According to r2SCAN meta-GGA, tetragonal Ba2TbNbO6 [I4/m] has a max. phonon frequency of 797 1/cm, an average phonon frequency of 273 1/cm, a Debye temp. (from avg. phonon frequency) of 525 K, a maximum phonon gap of 133 1/cm, a phonon zero-point energy EZP of 50.8 meV per atom and a specific heat capacity at constant volume cV (T = 298 K) of 0.336 J/g·K. At the r2SCAN meta-GGA level, 15R-ZnS [R3m] shows a max. phonon frequency of 343 1/cm, a frequency of the highest longitudinal optical (LO) mode at the Γ point of 343 1/cm, an average phonon frequency of 214 1/cm, a Debye temp. (from avg. phonon frequency) of 410 K, a maximum phonon gap of 66 1/cm and a phonon zero-point energy EZP of 39.8 meV per atom. When ZnS (cubic, F-43m) is measured, the Debye temperature is 315 K (300 K). When ZnS (phase not stated) is measured, the zone-centre LO phonon is 43.6 meV.